Simulation summary

[DFT (r2SCAN)] PbZrO3 (space group I4/mcm): shortest Zr–O distance = 2.10 Å, shortest Pb–O distance = 2.64 Å
[r2SCAN0] cubic elpasolite Cs2KMnF6: cell volume per atom = 18.2 A^3/atom
[r2SCAN+rVV10] Cs3Sb2Br6Cl3 (space group P-3m1): cell volume per atom = 34.8 A^3/atom
[r2SCAN+U+rVV10] Cs2MoI6 (space group Fm-3m): net magnetic moment μ = 0.00 μ_B/atom
[r2SCAN+rVV10 with HSE06 band edges] cubic BAs(110) covered by cubic MgS(100): valence band lineup (MgS measured from BAs) = -1.58 eV, conduction band lineup (MgS measured from BAs) = 0.498 eV
[DFT (r2SCAN)] BiSc3S6 (space group P21/m): shortest Sc–S distance = 2.52 Å, shortest Bi–S distance = 2.76 Å
[DFT (r2SCAN)] 4H-SiC(0001)–Zr6FeAl2 interface: interface energy per unit area = 1.34 J/m2
[MACE-MPA-0 (machine-learned potential)] LaCu2Si (space group R-3m) (remark: without LO-TO splitting): maximum zone-center phonon frequency (no LO-TO splitting) = 297 cm-1
[HISS] HfTi2Ga4 (space group Immm): cell volume per atom = 16.2 A^3/atom
[r2SCAN+rVV10] Ba2PtP3 (space group P21/c): cell volume per atom = 24.9 A^3/atom
[DFT (r2SCAN)] Mg2NiIrGe2 (space group Ibam): DOS at EF = 0.47 per eV per atom
[DFT (r2SCAN)] TlCu(SO4)2 (space group P-3): site-resolved magnetic moment (Cu) = 1.04 μB
[DFT (r2SCAN)] La2Pd6Ga (space group P-3m1): shear modulus μ = 37.2 GPa, Young's modulus of elasticity = 101 GPa, Poisson ratio = 0.36, density ρ = 9.56 g/cc, bulk modulus of elasticity = 116 GPa, universal anisotropy = 0.70
[DFT (r2SCAN)] SrxRu1−xO (x = 0.938) (space group Fm-3m), random alloy: ΔH_mix = 17.5 meV atom⁻¹, interaction parameter Ω = 0.599 eV per shared site, net spin moment ms = 0.00 μ_B/atom, density ρ = 5.24 g/cc, relative volume of mixing ΔV_mix/V_Vegard = -1.0 %
[DFT (r2SCAN)] SrAu2Zn5 (space group Immm): Sr 4d projected DOS at the Fermi level (states/eV per Sr atom) = 0.68, Au 5d projected DOS at the Fermi level (states/eV per Au atom) = 0.061, Zn 3d projected DOS at the Fermi level (states/eV per Zn atom) = 0.006
[r2SCAN+rVV10] C10H10O5Pb (space group P-1): per-atom electron population of the occupied C(2p) states = 2.6, band center ε_2p − E_VBM of occupied C states = -4.80 eV, per-atom electron population of the occupied O(2p) states = 4.7, band center ε_2p − E_VBM of occupied O states = -3.44 eV